Cu2MoTe4 in I-42m, #121, holes | r2SCAN + SOC (remark: The undoped crystal's own electrons and holes change the coefficient by 10 μV/K or more up to 10¹⁹ per cm³ at 600 K and up to 10²⁰ at 900 K, and the second set's often at heavier doping and lower temperature too. Those values hang on the gap, and on giving electrons and holes the same relaxation time. r2SCAN usually makes a gap too narrow. HSE06 gives these bands a gap of 0.71 eV) | S (300 K, doping 1e+18 cm⁻³): 468 μV/K | S (300 K, doping 1e+19 cm⁻³): 276 μV/K | S (300 K, doping 1e+20 cm⁻³): 123 μV/K | S (300 K, doping 1e+21 cm⁻³): 42 μV/K
cobalt sulfarsenide in Pmn21, #31, negative charge carriers (e⁻) | HSE06 + SOC | S (300 K, doping 1e+18 cm⁻³): -478 μV/K | S (300 K, doping 1e+19 cm⁻³): -289 μV/K | S (300 K, doping 1e+20 cm⁻³): -146 μV/K | S (300 K, doping 1e+21 cm⁻³): -71 μV/K
cubic BAs in F-43m, holes | r2SCAN + SOC | S (300 K, doping 1e+18 cm⁻³): 426 μV/K | S (300 K, doping 1e+19 cm⁻³): 237 μV/K | S (300 K, doping 1e+20 cm⁻³): 96 μV/K | S (300 K, doping 1e+21 cm⁻³): 31 μV/K
BaMoON2 in C2221, #20, negative charge carriers (e⁻) | HSE06 + SOC | S (300 K, doping 1e+18 cm⁻³): -510 μV/K | S (300 K, doping 1e+19 cm⁻³): -313 μV/K | S (300 K, doping 1e+20 cm⁻³): -133 μV/K | S (300 K, doping 1e+21 cm⁻³): -36 μV/K
lanthanum zirconate in C2/m, #12, holes | r2SCAN + SOC | S (300 K, doping 1e+18 cm⁻³): 693 μV/K | S (300 K, doping 1e+19 cm⁻³): 495 μV/K | S (300 K, doping 1e+20 cm⁻³): 302 μV/K | S (300 K, doping 1e+21 cm⁻³): 133 μV/K
Ag3Bi3TiS8 in R-3m, #166, negative charge carriers (e⁻) | r2SCAN + SOC (remark: The undoped crystal's own electrons and holes change the coefficient by 10 μV/K or more up to 10¹⁹ per cm³ at 600 K and up to 10²⁰ at 900 K, and the second set's often at heavier doping and lower temperature too. Those values, of which some even have their sign reversed, hang on the gap, and on giving electrons and holes the same relaxation time. r2SCAN usually makes a gap too narrow. HSE06 gives these bands a gap of 0.89 eV) | S (300 K, doping 1e+18 cm⁻³): -742 μV/K | S (300 K, doping 1e+19 cm⁻³): -544 μV/K | S (300 K, doping 1e+20 cm⁻³): -349 μV/K | S (300 K, doping 1e+21 cm⁻³): -168 μV/K
Cu2Nb8O21 in C2/m, #12, negative charge carriers (e⁻) | r2SCAN + SOC (remark: The undoped crystal's own electrons and holes change the coefficient by 10 μV/K or more up to 10¹⁹ per cm³ at 900 K, and the second set's often at heavier doping and lower temperature too. Those values hang on the gap, and on giving electrons and holes the same relaxation time. r2SCAN usually makes a gap too narrow. HSE06 gives these bands a gap of 2.09 eV) | S (300 K, doping 1e+18 cm⁻³): -656 μV/K | S (300 K, doping 1e+19 cm⁻³): -458 μV/K | S (300 K, doping 1e+20 cm⁻³): -262 μV/K | S (300 K, doping 1e+21 cm⁻³): -76 μV/K
bismuth orthoborate in P21/c, #14, holes | HSE06 + SOC | S (300 K, doping 1e+18 cm⁻³): 508 μV/K | S (300 K, doping 1e+19 cm⁻³): 312 μV/K | S (300 K, doping 1e+20 cm⁻³): 137 μV/K | S (300 K, doping 1e+21 cm⁻³): 46 μV/K